Ag₃Sb (No. 59) by r2SCAN → volume-normalized absorption cross section of a small nanosphere in water (400–700 nm) 12 μm²/μm³, volume-normalized absorption cross section of a small nanosphere in water (700–1350 nm) 4.1 μm²/μm³
LaYAgAl (F-43m) by r2SCAN → volume-normalized absorption cross section of a small nanosphere in water (400–700 nm) 17 μm²/μm³, volume-normalized absorption cross section of a small nanosphere in water (700–1350 nm) 6.0 μm²/μm³
Ag5Ga3 (Pmm2) by r2SCAN → volume-normalized absorption cross section of a small nanosphere in water (400–700 nm) 11 μm²/μm³, volume-normalized absorption cross section of a small nanosphere in water (700–1350 nm) 2.0 μm²/μm³
YPd₆Zn₅ (No. 65) by r2SCAN → volume-normalized absorption cross section of a small nanosphere in water (400–700 nm) 19 μm²/μm³, volume-normalized absorption cross section of a small nanosphere in water (700–1350 nm) 4.8 μm²/μm³
Ca₂GaSn₂ (No. 12) by r2SCAN → volume-normalized absorption cross section of a small nanosphere in water (400–700 nm) 12 μm²/μm³, volume-normalized absorption cross section of a small nanosphere in water (700–1350 nm) 5.3 μm²/μm³
YMgNiZn (No. 216) by r2SCAN → volume-normalized absorption cross section of a small nanosphere in water (400–700 nm) 26 μm²/μm³, volume-normalized absorption cross section of a small nanosphere in water (700–1350 nm) 6.3 μm²/μm³
Ba₂Rh₃Ir₂B₄ (No. 69) by r2SCAN → volume-normalized absorption cross section of a small nanosphere in water (400–700 nm) 16 μm²/μm³, volume-normalized absorption cross section of a small nanosphere in water (700–1350 nm) 5.3 μm²/μm³
Y₅Cu₃ (No. 123) by r2SCAN → volume-normalized absorption cross section of a small nanosphere in water (400–700 nm) 30 μm²/μm³, volume-normalized absorption cross section of a small nanosphere in water (700–1350 nm) 6.3 μm²/μm³
Sc₆MgSn (No. 123) by r2SCAN → volume-normalized absorption cross section of a small nanosphere in water (400–700 nm) 23 μm²/μm³, volume-normalized absorption cross section of a small nanosphere in water (700–1350 nm) 6.5 μm²/μm³
Sm₃Ga (No. 221) by r2SCAN → volume-normalized absorption cross section of a small nanosphere in water (400–700 nm) 17 μm²/μm³, volume-normalized absorption cross section of a small nanosphere in water (700–1350 nm) 3.8 μm²/μm³
IrPtSn₂ (No. 164) by r2SCAN → volume-normalized absorption cross section of a small nanosphere in water (400–700 nm) 19 μm²/μm³, volume-normalized absorption cross section of a small nanosphere in water (700–1350 nm) 7.3 μm²/μm³
SrPdAs (P-6m2) by r2SCAN → volume-normalized absorption cross section of a small nanosphere in water (400–700 nm) 27 μm²/μm³, volume-normalized absorption cross section of a small nanosphere in water (700–1350 nm) 8.6 μm²/μm³
TaNb12In3 (Pmmm) by r2SCAN → volume-normalized absorption cross section of a small nanosphere in water (400–700 nm) 13 μm²/μm³, volume-normalized absorption cross section of a small nanosphere in water (700–1350 nm) 3.7 μm²/μm³
ordered Cs₀.₅Rb₀.₅AuHg (No. 164) by r2SCAN → volume-normalized absorption cross section of a small nanosphere in water (400–700 nm) 10 μm²/μm³, volume-normalized absorption cross section of a small nanosphere in water (700–1350 nm) 20 μm²/μm³
Mg₄Pd₅In (No. 123) by r2SCAN → volume-normalized absorption cross section of a small nanosphere in water (400–700 nm) 35 μm²/μm³, volume-normalized absorption cross section of a small nanosphere in water (700–1350 nm) 2.6 μm²/μm³
Rb₃Ag₂CaCl₉ (No. 164) by r2SCAN+rVV10 → volume-normalized absorption cross section of a small nanosphere in water (400–700 nm) 7.8 μm²/μm³, volume-normalized absorption cross section of a small nanosphere in water (700–1350 nm) 25 μm²/μm³
Sc₃Ir₂In (No. 123) by r2SCAN → volume-normalized absorption cross section of a small nanosphere in water (400–700 nm) 16 μm²/μm³, volume-normalized absorption cross section of a small nanosphere in water (700–1350 nm) 4.4 μm²/μm³
TiNbMo₄ (No. 65) by r2SCAN → volume-normalized absorption cross section of a small nanosphere in water (400–700 nm) 9.8 μm²/μm³, volume-normalized absorption cross section of a small nanosphere in water (700–1350 nm) 3.7 μm²/μm³
Cu₅GeP (No. 123) by r2SCAN → volume-normalized absorption cross section of a small nanosphere in water (400–700 nm) 16 μm²/μm³, volume-normalized absorption cross section of a small nanosphere in water (700–1350 nm) 8.8 μm²/μm³
Ca₂Au₆Ge (No. 225) by r2SCAN → volume-normalized absorption cross section of a small nanosphere in water (400–700 nm) 25 μm²/μm³, volume-normalized absorption cross section of a small nanosphere in water (700–1350 nm) 4.3 μm²/μm³
monoclinic Pt₃Si by r2SCAN → volume-normalized absorption cross section of a small nanosphere in water (400–700 nm) 13 μm²/μm³, volume-normalized absorption cross section of a small nanosphere in water (700–1350 nm) 4.0 μm²/μm³
Ti₂PtGe₂ (No. 12) by r2SCAN → volume-normalized absorption cross section of a small nanosphere in water (400–700 nm) 14 μm²/μm³, volume-normalized absorption cross section of a small nanosphere in water (700–1350 nm) 4.5 μm²/μm³
V₄MoMn (No. 123) by r2SCAN → volume-normalized absorption cross section of a small nanosphere in water (400–700 nm) 10 μm²/μm³, volume-normalized absorption cross section of a small nanosphere in water (700–1350 nm) 4.0 μm²/μm³
Nd₂Zn₆Ge₃ (No. 189) by r2SCAN → volume-normalized absorption cross section of a small nanosphere in water (400–700 nm) 8.3 μm²/μm³, volume-normalized absorption cross section of a small nanosphere in water (700–1350 nm) 2.1 μm²/μm³
Mn2FeCo (F-43m) by r2SCAN → volume-normalized absorption cross section of a small nanosphere in water (400–700 nm) 10 μm²/μm³, volume-normalized absorption cross section of a small nanosphere in water (700–1350 nm) 6.4 μm²/μm³
Hf₅BN₄ (No. 87) by r2SCAN → volume-normalized absorption cross section of a small nanosphere in water (400–700 nm) 34 μm²/μm³, volume-normalized absorption cross section of a small nanosphere in water (700–1350 nm) 4.9 μm²/μm³
RhPdGa₂ (No. 123) by r2SCAN → volume-normalized absorption cross section of a small nanosphere in water (400–700 nm) 18 μm²/μm³, volume-normalized absorption cross section of a small nanosphere in water (700–1350 nm) 7.0 μm²/μm³
CaCu5-type YbNi₅ by r2SCAN → volume-normalized absorption cross section of a small nanosphere in water (400–700 nm) 16 μm²/μm³, volume-normalized absorption cross section of a small nanosphere in water (700–1350 nm) 4.5 μm²/μm³
Nb6PtSn (Pm-3) by r2SCAN → volume-normalized absorption cross section of a small nanosphere in water (400–700 nm) 11 μm²/μm³, volume-normalized absorption cross section of a small nanosphere in water (700–1350 nm) 2.8 μm²/μm³
ScHf₃C₄ (No. 13) by r2SCAN → volume-normalized absorption cross section of a small nanosphere in water (400–700 nm) 24 μm²/μm³, volume-normalized absorption cross section of a small nanosphere in water (700–1350 nm) 7.7 μm²/μm³